Simulation summary

rev-vdW-DF2 gives YVO4 in I41/amd a unit cell volume of 320.9 Å³, a number of atoms in the cell of 24 and a volume per atom of 13.37 Å³.
GGA-PBEsol gives Rb2As2Cl3F5 in P1 a unit cell volume of 308.6 Å³, a number of atoms in the cell of 12 and a volume per atom of 25.72 Å³.
SevenNet-0 (machine-learned potential) gives Ba2TiRuO6 (barium titanium ruthenium oxide) in #25 a unit cell volume (10 atoms) of 133.4 Å³.
PET-OMat-S (machine-learned potential) gives Cd3SeTe2 in #21 a unit cell volume (12 atoms) of 363.9 Å³.